Rb2AuBr (Cmcm) / r2SCAN+rVV10 / electron DOS mass m_de: 1.2 m_0 / effective density of states in the conduction band at 300 K: 3.2e+19 cm^-3 / energy offset of the second conduction band from the first: 1.54 eV / hole eff. mass: 0.93 m_0 / m_dh*: 1.6 m_0 / valence-band effective DOS at 300 K: 5.1e+19 cm^-3
ludwigite Ni₅SnO₄(BO₃)₂ / r2SCAN+U / bulk modulus K: 181 GPa
Rb₃LuBr₄Cl₂ (P1̄, #2) / DFT-r2SCAN / static relative permittivity: 6
AcMgPuO₆ (P312, #149) / DFT-r2SCAN / calculated E_g^dir: 1.82 eV / calculated band gap with SOC: 1.41 eV